First-principles data

According to r2SCAN+rVV10, Al2SnSe4 (space group Cccm) has a total magnetization per formula unit of 0.00 μB.

At the DFT-r2SCAN level, ZnBeVBO6 (space group C2) shows a magnetic moment of 0.00 μB per formula unit.

At the DFT-PBE level, Fe5Si3 (space group P6_3/mcm) (remark: other calculations of this phase find no net moment) shows a net magnetic moment of 7.40 μB per formula unit.

At the DFT-r2SCAN level, HfV (space group P-6m2) (remark: another spin order may be lower) shows a magnetic moment of 1.40 μB/formula unit.

At the DFT-PBEsol level, HfV2O6 (space group P-3m1) (remark: another spin order may be lower) shows a magnetic moment per formula unit of 2.00 μB.

According to r2SCAN+D4, GaPH3I3 (space group R3) has a total spin moment per formula unit of 0.00 μB.

According to DFT-HSE06, CuBe2GaTe4 (space group I-42m) has a magnetic moment of 0.00 μB per formula unit.

At the DFT-PBEsol level, CeRhAs (space group Pnma) shows a total spin moment of 0.00 μB per formula unit.

At the DFT-HSE06 level, NiAgCu3 (space group Cm) (remark: another spin order may be lower) shows a total spin moment of 0.99 μB per formula unit.

According to DFT-r2SCAN, La3As2S (space group Immm) has a total spin moment of 0.00 μB per formula unit.

According to DFT-r2SCAN, Ag3InHfO5 (space group P4mm) (remark: the magnetic order is undecided) has a magnetic moment per formula unit of 0.70 μB.

According to DFT-PBEsol, CoCu3Al4 (space group P4/mmm) has a magnetic moment per formula unit of 0.30 μB.

According to DFT-r2SCAN, MnCo2Ni4Pt (space group Fmm2) (remark: another spin order may be lower) has a magnetic moment of 10.72 μB/formula unit.

According to DFT-r2SCAN, Li6PoO2 (space group Fd-3m) has a net moment of 0.00 μB/formula unit.

At the DFT-r2SCAN level, AuFeV2O8 (space group P2_1/m) shows a total spin moment per formula unit of 0.00 μB.

At the DFT-r2SCAN level, Fe6NiGe6 (space group Immm) shows a total spin moment per formula unit of 0.00 μB.